DFT results

Task: estimate the r2SCAN result for SrBiVO5 in P-1 (at 600 K).
Answer: phonon thermal conductivity (κ<sub>ph</sub>) 1.5 W m-1 K-1, monoisotopic lattice thermal conductivity 1.5 W m-1 K-1, lattice thermal conductivity κ<sub>L</sub> for 100 nm grains 1.3 W m-1 K-1, lattice contribution to the thermal diffusivity 0.61 mm²/s, constant-volume heat capacity 2.42 MJ/(m³ K) and heat-capacity-weighted anharmonic linewidth-to-frequency ratio in percent 7.2

Task: estimate the r2SCAN result for Cd<sub>3</sub>BeS<sub>4</sub> in I-42m (T = 300 K).
Answer: phonon thermal conductivity (κ<sub>ph</sub>) 6.4 W m-1 K-1, monoisotopic lattice thermal conductivity 6.6 W m-1 K-1, lattice thermal conductivity κ<sub>L</sub> for 100 nm grains 2.9 W m-1 K-1, lattice contribution to the thermal diffusivity 3.8 mm²/s, constant-volume heat capacity 1.67 MJ/(m³ K) and heat-capacity-weighted anharmonic linewidth-to-frequency ratio in percent 1.3

Task: estimate the r2SCAN+rVV10 result for CsBa<sub>2</sub>SnS<sub>4</sub>Cl in I4/mcm (T = 300 K).
Answer: phonon thermal conductivity (κ<sub>ph</sub>) 1.2 W m-1 K-1, monoisotopic lattice thermal conductivity 1.2 W m-1 K-1, lattice thermal conductivity κ<sub>L</sub> for 100 nm grains 0.90 W m-1 K-1, lattice contribution to the thermal diffusivity 0.88 mm²/s, constant-volume heat capacity 1.31 MJ/(m³ K) and heat-capacity-weighted anharmonic linewidth-to-frequency ratio in percent 3.2

Task: estimate the r2SCAN result for CrVS<sub>3</sub> in P2<sub>1</sub>/m (T = 600 K).
Answer: phonon thermal conductivity (κ<sub>ph</sub>) 5.2 W m-1 K-1, monoisotopic lattice thermal conductivity 5.2 W m-1 K-1, lattice thermal conductivity κ<sub>L</sub> for 100 nm grains 3.8 W m-1 K-1, lattice contribution to the thermal diffusivity 2.3 mm²/s, constant-volume heat capacity 2.30 MJ/(m³ K) and heat-capacity-weighted anharmonic linewidth-to-frequency ratio in percent 1.9

Task: estimate the r2SCAN+U result for InAlVF<sub>6</sub> in P312 (T = 300 K).
Answer: a-axis lattice thermal conductivity 1.7 W m-1 K-1, b-axis lattice thermal conductivity 1.7 W m-1 K-1 and lattice part of the thermal conductivity along c 0.53 W m-1 K-1

Q: What does r2SCAN give for ZrGa2-type TiAl<sub>2</sub> (T = 600 K) (remark: metallic, and in good metals electrons carry most of the heat; by r2SCAN, their part is 45 W/(m K) at 300 K; the lattice part leaves out scattering by electrons, so may be too high)?
A: The a-axis lattice thermal conductivity is 13 W m-1 K-1, the b-axis lattice thermal conductivity is 11 W m-1 K-1 and the lattice part of the thermal conductivity along c is 13 W m-1 K-1.

Q: What does r2SCAN give for ScSeS in P-1 (T = 300 K)?
A: The phonon thermal conductivity (κ<sub>ph</sub>) is 2.7 W m-1 K-1, the monoisotopic lattice thermal conductivity is 2.8 W m-1 K-1, the lattice thermal conductivity κ<sub>L</sub> for 100 nm grains is 2.1 W m-1 K-1, the lattice contribution to the thermal diffusivity is 1.5 mm²/s, the constant-volume heat capacity is 1.78 MJ/(m³ K) and the heat-capacity-weighted anharmonic linewidth-to-frequency ratio in percent is 2.7.

Task: estimate the r2SCAN+rVV10 result for Rb<sub>2</sub>PtAs<sub>2</sub> in Cmcm (T = 300 K).
Answer: phonon thermal conductivity (κ<sub>ph</sub>) 0.61 W m-1 K-1, monoisotopic lattice thermal conductivity 0.61 W m-1 K-1, lattice thermal conductivity κ<sub>L</sub> for 100 nm grains 0.49 W m-1 K-1, lattice contribution to the thermal diffusivity 0.45 mm²/s, constant-volume heat capacity 1.35 MJ/(m³ K) and heat-capacity-weighted anharmonic linewidth-to-frequency ratio in percent 5.7

Q: What does r2SCAN give for SrScRuO6 in P312 (at 300 K) (remark: metallic, and in good metals electrons carry most of the heat; the lattice part leaves out scattering by electrons, so may be too high)?
A: The a-axis lattice thermal conductivity is 2.5 W m-1 K-1, the b-axis lattice thermal conductivity is 2.5 W m-1 K-1 and the lattice part of the thermal conductivity along c is 1.7 W m-1 K-1.

Q: What does r2SCAN+rVV10 give for IrS<sub>4</sub> in P2<sub>1</sub>/c (T = 600 K) (remark: metallic, and in good metals electrons carry most of the heat; the lattice part leaves out scattering by electrons, so may be too high)?
A: The phonon thermal conductivity (κ<sub>ph</sub>) is 6.4 W m-1 K-1, the monoisotopic lattice thermal conductivity is 6.4 W m-1 K-1, the lattice thermal conductivity κ<sub>L</sub> for 100 nm grains is 3.9 W m-1 K-1, the lattice contribution to the thermal diffusivity is 3.0 mm²/s, the constant-volume heat capacity is 2.14 MJ/(m³ K) and the heat-capacity-weighted anharmonic linewidth-to-frequency ratio in percent is 2.9.

Q: What does r2SCAN give for HfZrO4 in Cmmm (at 300 K)?
A: The a-axis lattice thermal conductivity is 15 W m-1 K-1, the b-axis lattice thermal conductivity is 17 W m-1 K-1 and the lattice part of the thermal conductivity along c is 28 W m-1 K-1.

Q: What does r2SCAN+rVV10 give for YSiTe<sub>3</sub> in P-31m (T = 600 K)?
A: The phonon thermal conductivity (κ<sub>ph</sub>) is 1.6 W m-1 K-1, the monoisotopic lattice thermal conductivity is 1.6 W m-1 K-1, the lattice thermal conductivity κ<sub>L</sub> for 100 nm grains is 1.2 W m-1 K-1, the lattice contribution to the thermal diffusivity is 1.3 mm²/s, the constant-volume heat capacity is 1.23 MJ/(m³ K) and the heat-capacity-weighted anharmonic linewidth-to-frequency ratio in percent is 2.2.

Task: estimate the r2SCAN+rVV10 result for FeIn2TeSe3 in P1 (at 600 K).
Answer: a-axis lattice thermal conductivity 1.4 W m-1 K-1, b-axis lattice thermal conductivity 1.4 W m-1 K-1 and lattice part of the thermal conductivity along c 1.8 W m-1 K-1

Task: estimate the r2SCAN+rVV10 result for CrPS<sub>4</sub> in C2/m (T = 300 K).
Answer: phonon thermal conductivity (κ<sub>ph</sub>) 11 W m-1 K-1, monoisotopic lattice thermal conductivity 11 W m-1 K-1, lattice thermal conductivity κ<sub>L</sub> for 100 nm grains 5.6 W m-1 K-1, lattice contribution to the thermal diffusivity 6.1 mm²/s, constant-volume heat capacity 1.72 MJ/(m³ K) and heat-capacity-weighted anharmonic linewidth-to-frequency ratio in percent 0.58

Q: What does r2SCAN give for LaTaO<sub>4</sub> in C2/c (T = 300 K)?
A: The phonon thermal conductivity (κ<sub>ph</sub>) is 3.7 W m-1 K-1, the monoisotopic lattice thermal conductivity is 3.7 W m-1 K-1, the lattice thermal conductivity κ<sub>L</sub> for 100 nm grains is 2.9 W m-1 K-1, the lattice contribution to the thermal diffusivity is 1.6 mm²/s, the constant-volume heat capacity is 2.34 MJ/(m³ K) and the heat-capacity-weighted anharmonic linewidth-to-frequency ratio in percent is 2.9.

Q: What does r2SCAN+U give for ZnMnP2O7 in P21/c (at 600 K)?
A: The phonon thermal conductivity (κ<sub>ph</sub>) is 1.9 W m-1 K-1, the monoisotopic lattice thermal conductivity is 1.9 W m-1 K-1, the lattice thermal conductivity κ<sub>L</sub> for 100 nm grains is 1.7 W m-1 K-1, the lattice contribution to the thermal diffusivity is 0.59 mm²/s, the constant-volume heat capacity is 3.15 MJ/(m³ K) and the heat-capacity-weighted anharmonic linewidth-to-frequency ratio in percent is 5.8.